Simulation summary

r2SCAN run on V2TiEuO8 [No. 5] finished: electrons per atom (filled shells, V 3d) = 2.9, band centre from the Fermi level (filled shells, V 3d) = -6.06 eV, electrons per atom (filled shells, O 2p) = 4.8, band centre from the Fermi level (filled shells, O 2p) = -5.15 eV
r2SCAN run on lanthanum orthoantimonate [No. 88] finished: electrons per atom (filled shells, La 5d) = 1.1, band centre from the valence band top (filled shells, La 5d) = -2.26 eV, electrons per atom (filled shells, La 4f) = 0.2, band centre from the valence band top (filled shells, La 4f) = -1.36 eV, electrons per atom (filled shells, Sb 5s) = 0.7, band centre from the valence band top (filled shells, Sb 5s) = -6.73 eV
r²SCAN+rVV10 run on BiSnTe2 [Cmcm] finished: electrons per atom (filled shells, Bi 6s) = 1.9, band centre from the Fermi level (filled shells, Bi 6s) = -11.21 eV, electrons per atom (filled shells, Bi 6p) = 2.8, band centre from the Fermi level (filled shells, Bi 6p) = -3.28 eV, electrons per atom (filled shells, Sn 5s) = 1.9, band centre from the Fermi level (filled shells, Sn 5s) = -6.43 eV
r²SCAN+rVV10 run on Pu2H2Br3Cl [P3m1] finished: electrons per atom (filled shells, Pu 6d) = 2.0, electrons per atom (filled shells, Pu 5f) = 5.3, band centre from the valence band top (filled shells, Pu 5f) = -0.87 eV, electrons per atom (filled shells, H 1s) = 1.0, band centre from the valence band top (filled shells, H 1s) = -3.56 eV, electrons per atom (filled shells, Br 4p) = 5.2
r²SCAN+rVV10 run on C16H14CuO6 [No. 14] finished: electrons per atom (filled shells, O 2p) = 4.7, band centre from the valence band top (filled shells, O 2p) = -4.50 eV
r2SCAN run on IrGa2BiO8 [No. 65] finished: electrons per atom (filled shells, Bi 6s) = 1.1, band centre from the valence band top (filled shells, Bi 6s) = -9.46 eV, electrons per atom (filled shells, Bi 6p) = 1.1, band centre from the valence band top (filled shells, Bi 6p) = -5.07 eV, electrons per atom (filled shells, Ga 4s) = 0.5, band centre from the valence band top (filled shells, Ga 4s) = -6.69 eV
r²SCAN+rVV10 run on C17H15BrO [No. 5] finished: electrons per atom (filled shells, Br 4p) = 5.0, band centre from the valence band top (filled shells, Br 4p) = -2.31 eV
r2SCAN run on Rh5TaZr6 [No. 71] finished: electrons per atom (filled shells, Zr 4d) = 2.9, band centre from the Fermi level (filled shells, Zr 4d) = -2.66 eV, electrons per atom (filled shells, Ta 5d) = 4.3, band centre from the Fermi level (filled shells, Ta 5d) = -1.43 eV, electrons per atom (filled shells, Rh 4d) = 8.3, band centre from the Fermi level (filled shells, Rh 4d) = -3.18 eV
r2SCAN run on InAg3 [No. 25] finished: electrons per atom (filled shells, Ag 4d) = 9.8, band centre from the Fermi level (filled shells, Ag 4d) = -5.06 eV, electrons per atom (filled shells, In 5s) = 1.3, band centre from the Fermi level (filled shells, In 5s) = -6.06 eV, electrons per atom (filled shells, In 5p) = 2.6, band centre from the Fermi level (filled shells, In 5p) = -3.47 eV
r²SCAN+rVV10 run on SnRb2As2S6 [No. 147] finished: electrons per atom (filled shells, Rb 4p) = 6.0, band centre from the valence band top (filled shells, Rb 4p) = -10.19 eV, electrons per atom (filled shells, Sn 5s) = 1.2, band centre from the valence band top (filled shells, Sn 5s) = -7.91 eV, electrons per atom (filled shells, Sn 5p) = 2.0, electrons per atom (filled shells, As 4s) = 1.7
r2SCAN run on La4FeGe [P-1] finished: electrons per atom (filled shells, Ge 4s) = 1.4, band centre from the Fermi level (filled shells, Ge 4s) = -7.91 eV, electrons per atom (filled shells, Ge 4p) = 2.9, band centre from the Fermi level (filled shells, Ge 4p) = -1.78 eV
r2SCAN run on ZnAgSc2 [No. 225] finished: electrons per atom (filled shells, Sc 3d) = 2.0, band centre from the Fermi level (filled shells, Sc 3d) = -1.66 eV, electrons per atom (filled shells, Ag 4d) = 9.7, band centre from the Fermi level (filled shells, Ag 4d) = -5.40 eV, electrons per atom (filled shells, Zn 3d) = 9.9, band centre from the Fermi level (filled shells, Zn 3d) = -7.23 eV
r2SCAN run on Sn3GaIn [No. 11] finished: electrons per atom (filled shells, In 5s) = 1.4, band centre from the Fermi level (filled shells, In 5s) = -4.57 eV, electrons per atom (filled shells, In 5p) = 1.6, band centre from the Fermi level (filled shells, In 5p) = -3.76 eV, electrons per atom (filled shells, Ga 4s) = 1.3, band centre from the Fermi level (filled shells, Ga 4s) = -5.66 eV
r²SCAN+rVV10 run on BaCuInSe3 [Cmcm] finished: electrons per atom (filled shells, Ba 5p) = 6.0, band centre from the valence band top (filled shells, Ba 5p) = -13.17 eV, electrons per atom (filled shells, Cu 3d) = 9.8, band centre from the valence band top (filled shells, Cu 3d) = -1.57 eV, electrons per atom (filled shells, In 5s) = 1.0, band centre from the valence band top (filled shells, In 5s) = -6.36 eV
r²SCAN+rVV10 run on C12H17MnN3 [No. 2] finished: electrons per atom (filled shells, N 2p) = 3.5, band centre from the valence band top (filled shells, N 2p) = -4.93 eV, electrons per atom (filled shells, H 1s) = 0.7, band centre from the valence band top (filled shells, H 1s) = -6.80 eV, electrons per atom (filled shells, Mn 3d) = 5.3, band centre from the valence band top (filled shells, Mn 3d) = -2.42 eV
r²SCAN+rVV10 run on InSnCl3 [R3c] finished: electrons per atom (filled shells, In 5s) = 1.9, band centre from the valence band top (filled shells, In 5s) = -1.81 eV, electrons per atom (filled shells, In 5p) = 0.8, electrons per atom (filled shells, Sn 5s) = 1.8, band centre from the valence band top (filled shells, Sn 5s) = -4.59 eV, electrons per atom (filled shells, Sn 5p) = 1.4
r²SCAN+rVV10 run on Np3PbRb3Se8 [No. 166] finished: electrons per atom (filled shells, Np 5f) = 4.0, band centre from the valence band top (filled shells, Np 5f) = -1.16 eV, electrons per atom (filled shells, Se 4p) = 4.6, band centre from the valence band top (filled shells, Se 4p) = -2.45 eV
r²SCAN+U run on MoFr2OF5 [No. 107] finished: electrons per atom (filled shells, Mo 4d) = 3.3, band centre from the valence band top (filled shells, Mo 4d) = -4.55 eV, electrons per atom (filled shells, O 2p) = 4.6, band centre from the valence band top (filled shells, O 2p) = -3.21 eV, electrons per atom (filled shells, F 2p) = 5.6, band centre from the valence band top (filled shells, F 2p) = -3.76 eV
r²SCAN+U run on V2FeAg2RbO8 [No. 147] finished: electrons per atom (filled shells, Rb 4p) = 6.0, band centre from the valence band top (filled shells, Rb 4p) = -8.94 eV, electrons per atom (filled shells, Ag 4d) = 9.9, band centre from the valence band top (filled shells, Ag 4d) = -1.43 eV, electrons per atom (filled shells, Fe 3d) = 5.6, band centre from the valence band top (filled shells, Fe 3d) = -6.13 eV
r2SCAN run on Pd4SrSbP2 [No. 123] finished: electrons per atom (filled shells, P 3p) = 3.8, band centre from the Fermi level (filled shells, P 3p) = -4.27 eV
r²SCAN+rVV10 run on C5H6AgNO3 [P21/c] finished: electrons per atom (filled shells, N 2p) = 3.7, band centre from the valence band top (filled shells, N 2p) = -5.79 eV, electrons per atom (filled shells, H 1s) = 0.7, band centre from the valence band top (filled shells, H 1s) = -6.04 eV
r2SCAN run on RhCo2Y5 [No. 140] finished: electrons per atom (filled shells, Y 4d) = 2.1, band centre from the Fermi level (filled shells, Y 4d) = -1.75 eV, electrons per atom (filled shells, Co 3d) = 7.9, band centre from the Fermi level (filled shells, Co 3d) = -1.86 eV, electrons per atom (filled shells, Rh 4d) = 8.5, band centre from the Fermi level (filled shells, Rh 4d) = -2.39 eV
r²SCAN+U run on KPu2Cl6 [P-31m] finished: electrons per atom (filled shells, K 3p) = 5.9, band centre from the valence band top (filled shells, K 3p) = -15.18 eV, electrons per atom (filled shells, Pu 6d) = 1.1, band centre from the valence band top (filled shells, Pu 6d) = -5.54 eV, electrons per atom (filled shells, Pu 5f) = 5.6, band centre from the valence band top (filled shells, Pu 5f) = -1.36 eV
r2SCAN run on In2CuNb [No. 123] finished: electrons per atom (filled shells, In 5p) = 2.2, band centre from the Fermi level (filled shells, In 5p) = -3.85 eV